Simulation summary

According to PBEsol+DMFT, HfCrIr₆ in P4/mmm has an electronic heat capacity coefficient γ of 18.472 mJ/(mol K²). According to DFT (PBEsol), Cd2BeSeTe2 in Imm2 has a lowest optical phonon at the zone centre (negative if imaginary) of 32.99 cm⁻¹, a mean linear thermal expansion coefficient at 300 K of 5.805 10⁻⁶/K, a mean Grüneisen parameter at 300 K of 0.622, a heat capacity at constant pressure at 300 K of 140.88 J/(mol K) and an entropy at 298.15 K of 240.48 J/(mol K). At the PBEsol+DMFT level, V₃FeN in Cmcm shows an electronic heat capacity coefficient γ of 16.155 mJ/(mol K²). According to PBEsol+DMFT, the (001) surface of ScNbGe in I4/mmm (14.8 Å film) has an electronic heat capacity coefficient γ of 7.548 mJ/(mol K²).